Calculations on orthorhombic BaFe3(PO4)3 in Imma with r²SCAN+U yield a VB1–VB2 splitting in the spin channel of the VBM of 0.00 eV and an energy spacing ΔE between the α- and β-spin valence-band tops of 1.02 eV.

With r²SCAN+U+rVV10, we obtain for tetragonal Rb2VBr4Cl2 in I4/mmm a VB1–VB2 splitting in the spin channel of the VBM of 0.17 eV.

With r2SCAN, we obtain for Ba3CdPu2O9 in P-3m1 a VB1–VB2 splitting in the spin channel of the VBM of 0.00 eV.

Calculations on trigonal BiMgRuO6 in P-31c with r2SCAN yield a VB1–VB2 splitting in the spin channel of the VBM of 0.00 eV.

Calculations on Ba3MnThS6 in R-3c with r²SCAN+rVV10 yield a VB1–VB2 splitting in the spin channel of the VBM of 0.00 eV.

With r²SCAN+U+rVV10, we obtain for KFe2PdCl8 in C2/m a VB1–VB2 splitting in the spin channel of the VBM of 0.29 eV.

Calculations on monoclinic Na3Cr2TiS6 in C2/m with r2SCAN yield a VB1–VB2 splitting in the spin channel of the VBM of 1.12 eV.

With r²SCAN+U, we obtain for La2CoGeO6 in R-3 a VB1–VB2 splitting in the spin channel of the VBM of 0.01 eV.

Calculations on CeBiBr6 in C2/m with r²SCAN+rVV10 yield a VB1–VB2 splitting in the spin channel of the VBM of 1.69 eV.

Calculations on Cu2FeSnSe4 in I-42m with r2SCAN yield a VB1–VB2 splitting in the spin channel of the VBM of 0.04 eV.

With r²SCAN+U, we obtain for triclinic MnSb4O12 in P1 a VB1–VB2 splitting in the spin channel of the VBM of 0.00 eV.

Calculations on orthorhombic Ag2CoGaF7 in Imma with r²SCAN+U yield a VB1–VB2 splitting in the spin channel of the VBM of 0.06 eV.

Calculations on triclinic AgZrF6 in P-1 with r2SCAN yield a VB1–VB2 splitting in the spin channel of the VBM of 0.32 eV.

With r²SCAN+U+rVV10, we obtain for trigonal CsTlFe2I8 in P-3 a VB1–VB2 splitting in the spin channel of the VBM of 0.01 eV.

With r²SCAN+U, we obtain for monoclinic NaLiCoO3 in C2/c a VB1–VB2 splitting in the spin channel of the VBM of 0.27 eV.

With r²SCAN+U, we obtain for orthorhombic BaDy2CoO5 in Pnma a VB1–VB2 splitting in the spin channel of the VBM of 0.00 eV.

With r²SCAN+rVV10, we obtain for Sr3GdSb3 in Cc a VB1–VB2 splitting in the spin channel of the VBM of 0.01 eV.

Calculations on BaCu(PO4)Cl in P212121 with r2SCAN yield a VB1–VB2 splitting in the spin channel of the VBM of 0.01 eV.

Calculations on tetragonal SrCu4TiO(PO4)4 in P4212 with r2SCAN yield a VB1–VB2 splitting in the spin channel of the VBM of 0.00 eV.

Calculations on tetragonal Ca2La2CuTi3O12 in P4/mmm with r2SCAN yield a VB1–VB2 splitting in the spin channel of the VBM of 0.75 eV.

Calculations on MnAlW2O8 in P-1 with r²SCAN+U yield a VB1–VB2 splitting in the spin channel of the VBM of 0.03 eV.

Calculations on Sr2CuO2F2 in I4/mmm with r2SCAN yield a VB1–VB2 splitting in the spin channel of the VBM of 1.04 eV.

With r²SCAN+rVV10, we obtain for NpH2Br8 in C2/m a VB1–VB2 splitting in the spin channel of the VBM of 0.04 eV.

With r²SCAN+U, we obtain for monoclinic CaLa2Cr2Ti2O12 in C2 a VB1–VB2 splitting in the spin channel of the VBM of 0.00 eV.